Q: What does r²SCAN+U give for Rb3Mn2Cl2F5 in I4/mmm?
A: The dNN(Mn–F) is 2.08 Å, the dNN(Mn–Cl) is 2.53 Å and the dNN(Rb–F) is 2.99 Å.

Task: estimate the r2SCAN meta-GGA result for rhombohedral barium hexafluorosilicate in R-3m.
Answer: average QTAIM atomic volume of Ba 24.7 Å3, average QTAIM atomic volume of Si 2.3 Å3 and average QTAIM atomic volume of F 13.3 Å3

Task: estimate the r²SCAN+rVV10 result for monoclinic Pa1 Rb3 Te6 Y2 in C2/m.
Answer: energy above the hull (EAH) 20 meV atom⁻¹, cohesive energy 4.23 eV per atom, mass per unit volume 5.33 g cm⁻³ and formation enthalpy with spin-orbit coupling -1.460 eV per atom

Q: What does r2SCAN meta-GGA give for SrTeO4 in C2/c?
A: The dNN(Te–O) is 1.84 Å and the dNN(Sr–O) is 2.42 Å.

Task: estimate the HSE06 hybrid DFT result for the alpha-sodium metavanadate(001) surface in C2/c (11.1 Å film).
Answer: surface ionisation energy 8.07 eV

Q: What does r²SCAN + spin-orbit coupling give for positive charge carriers (holes) in orthorhombic Ca2 N1 Nb1 O3 in Cmc2_1 (remark: The holes are so heavy that they may hop rather than move in bands, which the calculation assumes)?
A: The S at carrier concentration 1e+18 cm⁻³ and T = 300 K is 780 μV K⁻¹, the S at carrier concentration 1e+19 cm⁻³ and T = 300 K is 581 μV K⁻¹, the S at carrier concentration 1e+20 cm⁻³ and T = 300 K is 385 μV K⁻¹ and the S at carrier concentration 1e+21 cm⁻³ and T = 300 K is 204 μV K⁻¹.

Task: estimate the HSE06 + spin-orbit coupling result for CuSnIrS4 in Imma.
Answer: Seebeck coefficient at zero doping and T = 900 K -456 μV K⁻¹

Q: What does r²SCAN+rVV10 give for tetragonal B4 H16 Np1 in P4_2/nmc?
A: The energy above the hull (EAH) is 51 meV atom⁻¹, the cohesive energy is 3.39 eV per atom, the mass per unit volume is 2.37 g cm⁻³ and the formation enthalpy with spin-orbit coupling is -0.177 eV per atom.
When it is measured, the density is 2.21 g/cm³ (tetragonal).

Task: estimate the r²SCAN+rVV10 result for rhombohedral Rb4 S1 Se1 in R-3m.
Answer: Voigt–Reuss–Hill shear modulus 6.92 GPa, polycrystalline Young's modulus (Hill) 18.34 GPa, Poisson's ratio (Hill) 0.326, polycrystalline longitudinal elastic wave velocity vl 2.930 km/s and isotropic aggregate VS 1.489 km/s

Task: estimate the r²SCAN with HSE06 band edges result for Li substituting for Zn in tetragonal S1 Se1 Zn2 in P-4m2 (in the growth that favours it most) (remark: further charges may be stable).
Answer: formation energy in the +1 charge state with the Fermi level at the valence band maximum 1.71 eV, formation energy in the 0 charge state with the Fermi level at the valence band maximum 0.94 eV and formation energy in the -1 charge state with the Fermi level at the valence band maximum 1.33 eV

Task: estimate the r2SCAN meta-GGA result for trigonal potassium hexahydridosilicate.
Answer: volume per atom 12.3 Å3/atom

Q: What does r2SCAN meta-GGA give for monoclinic Al8 Ni3 Y3 in C2/m?
A: The electronic DOS at the Fermi energy is 0.40 per eV per atom.